Computed values

## ScTaCN [P4/nmm]
r²SCAN+rVV10 results
formation enthalpy: -1.49 eV per atom

## TiCoB [Pmma]
r²SCAN results
maximum on-site magnetic moment: 1.10 μB
μ0M: 0.00 T
absolute spin polarisation at the Fermi level: 0.0 %

## CaHf(BO3)2 [R-3]
r²SCAN, of the electrons alone, at long wavelengths results
refraction index: 1.789
linear birefringence: 0.124

## LaYNiO4 [Cmc21]
r²SCAN+U results
density: 6.40 g/cm3
E_hull (compound itself excluded from the hull): 91 meV per atom